Within r2SCAN+U, Y2NiMnO6 (space group C2/m) is found to have a unit cell volume (Z = 2) of 217.6 Å³.
Within DFT-r2SCAN, BLiO4Si (space group P1) is found to have a unit cell volume of 329.7 Å³ and a number of atoms in the cell of 35.
YPtNiIn (space group P63mc) was studied in DFT-PBEsol, where its unit cell volume (8 atoms) equals 147.6 Å³.
LaScGe2O7 (space group C2) was studied in DFT-HSE06, where its unit cell volume (22 atoms) equals 302.3 Å³ and its volume per atom equals 13.74 Å³.
Within LAK, K2LiVSi2 (space group P-4m2) is found to have a unit cell volume of 150.5 Å³ and a number of atoms in the cell of 6.
Fe3Mo2O10 (space group P-1) was studied in r2SCAN+U, where its unit cell volume equals 203.4 Å³ and its number of formula units Z equals 1.
CrFeGe2Zr2 (space group P21/m) was studied in DFT-r2SCAN, where its unit cell volume (Z = 2) equals 200.9 Å³.
Within r2SCANh, Al4W (space group Cm) is found to have a unit cell volume (Z = 6) of 473.7 Å³.
Bi3O6Sc (space group P21/c) was studied in DFT-r2SCAN, where its unit cell volume (20 atoms) equals 292.6 Å³.
Within DFT-PBEsol, AlGeKO4 (space group P31c) is found to have a unit cell volume of 215.3 Å³ and a number of atoms in the cell of 14.
N2W3 (space group R-3m) was studied in DFT-PBEsol, where its unit cell volume (hexagonal axes, Z = 3) equals 167.3 Å³.
Within DFT-r2SCAN, Mn2Os (space group I4/mmm) is found to have a unit cell volume of 82.14 Å³ and a number of atoms in the cell of 6.
Within AM05, GeHfO8Si2 (space group Cmm2) is found to have a unit cell volume of 227.2 Å³ and a number of formula units Z of 2.
Within DFT-PBEsol, Ba2Cu3Ga (space group Pmm2) is found to have a unit cell volume of 145.0 Å³ and a number of formula units Z of 1.
Sr2HfTiO6 (space group I4/m) was studied in DFT-PBEsol, where its unit cell volume equals 252.2 Å³, its number of atoms in the cell equals 20 and its volume per atom equals 12.61 Å³.
Within DFT-r2SCAN, CdCu2SiTe4 (space group Pmn21) is found to have a unit cell volume of 448.0 Å³ and a number of atoms in the cell of 16.